| formula | space group | theory | electronic density of states N(EF) with SO coupling [per eV per atom] |
|---|---|---|---|
| tetragonal Bi₄ZnPd₁₅ | P4/mmm | DFT-r2SCAN | 0.43 |